Computed values

Crystal & Space group & Theory & Remark & Result \\
\hline
monoclinic As$_{4}$Hf$_{2}$Ni$_{2}$Pd$_{2}$Ti & Pm & SG4 & - & unit cell volume 176.2 Å³; number of formula units Z 1 \\
tetragonal AlVO$_{4}$ (aluminum vanadate) & I4$_{1}$md & r²SCAN+rVV10 & - & unit cell volume 221.0 Å³; number of formula units Z 4 \\
Sn11Si & Cm & PET-OMat-S (machine-learned potential) & - & unit cell volume 847.2 Å³; number of atoms in the cell 24 \\
Zn6S4TeSe & R3 & Stillinger-Weber (force field) & - & unit cell volume (hexagonal axes, Z = 3) 788.3 Å³; volume per atom 21.90 Å³ \\
orthorhombic HfO$_{3}$Rb$_{2}$ & Pnma & r2SCAN meta-GGA & - & unit cell volume 463.4 Å³; number of atoms in the cell 24; volume per atom 19.31 Å³ \\
tetragonal Pd$_{3}$Ti & I4/mmm & r2SCAN meta-GGA & - & unit cell volume 118.7 Å³; number of formula units Z 2 \\
monoclinic AlAsGa$_{3}$N$_{3}$ & Cm & r2SCAN meta-GGA & - & unit cell volume 218.4 Å³; number of atoms in the cell 16 \\
tetragonal Hf$_{2}$O$_{8}$TiZr & P$\bar{4}$2m & PET-OMAD-S (machine-learned potential) & - & unit cell volume 127.2 Å³; number of atoms in the cell 12 \\
cubic AuGeMnNi & F$\bar{4}$3m & MACE-MPA-0 (machine-learned potential) & - & unit cell volume (16 atoms) 240.1 Å³ \\
tetragonal O$_{4}$SiSn & I4$_{1}$md & SevenNet-l3i5 (machine-learned potential) & - & unit cell volume 248.3 Å³; number of atoms in the cell 24; volume per atom 10.34 Å³ \\
rhombohedral Mn$_{3}$O$_{7}$Zn & R$\bar{3}$ & r2SCAN meta-GGA & - & unit cell volume (hexagonal axes, Z = 6) 701.6 Å³ \\
trigonal Al$_{2}$SSe$_{3}$Tl$_{2}$ & P3m1 & MACE-MPA-0 (machine-learned potential) & - & unit cell volume 191.2 Å³; number of formula units Z 1 \\
orthorhombic AgAuLa$_{4}$Mg$_{6}$ & Fmm2 & SevenNet-l3i5 (machine-learned potential) & doubtful: it relaxed to a cell whose proportions differ from the given one's by over 8% & unit cell volume 1329 Å³; number of atoms in the cell 48 \\
cubic InRu$_{2}$Zr & Fm$\bar{3}$m & DFT (PBEsol) & - & unit cell volume (16 atoms) 262.9 Å³; volume per atom 16.43 Å³ \\
double perovskite MoFeCa2O6 & - & r²SCAN+U & - & unit cell volume (Z = 2) 230.4 Å³; volume per atom 11.52 Å³ \\
CaSc2AlO & P4/mmm & SCAN+rVV10 & - & unit cell volume (Z = 1) 91.19 Å³ \\